First-principles data

Crystal & Symmetry & System & Functional & Result \\
\hline
MoTe2O7 & P2_1/c & T = 600 K & DFT (r2SCAN) & third- to second-order force ratio F_3/F_2 in percent at classical thermal displacements 20; percentage share of four-phonon interactions in the scattering of heat-conducting phonons 20; coherences' conductivity κ_C as a percentage of total lattice thermal conductivity 50 \\
PaS2I & Pmmn & - & r2SCAN+rVV10 & V_zz at the Pa nucleus 7.30 ×10²¹ V/m²; η_Q(Pa) 0.06; V_zz at the S nucleus 0.51 ×10²¹ V/m²; η_Q(S) 0.85; abs(C_Q) for S 0.861 MHz; highest S NQR frequency 0.480 MHz \\
La6CoNiAg2 & R-3 & - & DFT (r2SCAN) & V_zz at the La nucleus 7.79 ×10²¹ V/m²; η_Q(La) 0.86; abs(C_Q) for La 38.8 MHz; highest La NQR frequency 7.65 MHz; V_zz at the Co nucleus 0.47 ×10²¹ V/m²; η_Q(Co) 0.00 \\
TiFe2Al5 & I4/mmm & - & DFT (r2SCAN) & C_abs/V of a small sphere in water (400–700 nm) 13 μm²/μm³; C_abs/V of a small sphere in water (700–1350 nm) 4.4 μm²/μm³ \\
Ca2AuSn & Amm2 & - & DFT (r2SCAN) & distance between the nearest gold and tin atoms 3.01 Å; distance between the nearest calcium and gold atoms 3.17 Å; distance between the nearest calcium and tin atoms 3.19 Å \\
CuV2(PO4)3 & C2 & - & r2SCAN+U & distance between the nearest phosphorus and oxygen atoms 1.51 Å; distance between the nearest vanadium and oxygen atoms 1.86 Å; distance between the nearest copper and oxygen atoms 2.09 Å \\
SrMg2O3 & Immm & - & DFT (r2SCAN) & Pugh's ratio B/G 1.62; longitudinal wave velocity 7.33 km/s; transverse wave speed c_T 4.27 km/s; average sound speed v_avg 4.74 km/s; Debye temp. 612 K; minimum lattice thermal conductivity 1.7 W/mK \\
Y6ZnSe2S3 & C2/m & - & DFT (r2SCAN) & C_abs/V of a small sphere in water (400–700 nm) 33 μm²/μm³; C_abs/V of a small sphere in water (700–1350 nm) 8.8 μm²/μm³ \\